DFT results

YBiTe3 (space group P21/m) was studied in r²SCAN+rVV10, where its phonon free energy Fph(50 K) equals 16 meV atom⁻¹, its phonon free energy Fph(100 K) equals 8 meV atom⁻¹, its phonon free energy Fph(200 K) equals -24 meV atom⁻¹, its phonon free energy Fph(298 K) equals -68 meV atom⁻¹, its phonon free energy Fph(600 K) equals -246 meV atom⁻¹ and its phonon free energy Fph(1000 K) equals -542 meV atom⁻¹.